First-principles data

Zr2TiRh3 in Immm
functional: r2SCAN meta-GGA
bulk modulus K: 182 GPa

orthorhombic LaPdGaAl2 in Imm2
functional: MACE-MPA-0 (machine-learned potential)
G_H: 37.19 GPa
Young's modulus (Voigt–Reuss–Hill average): 96.42 GPa
Poisson's ratio from the Hill-averaged bulk and shear moduli: 0.296
polycrystalline longitudinal elastic wave velocity v_l: 4.631 km s⁻¹
v_t (polycrystal): 2.491 km s⁻¹
Debye temperature (elastic): 302.8 K